Task: estimate the LAK result for Mg6Bi3Sb [Cm] (remark: doubtful: it includes the strain energy of another functional's geometry).
Answer: mixing enthalpy with respect to P3̄m1 Mg₃Sb₂ and P3̄m1 Mg₃Bi₂ 3.170 meV atom⁻¹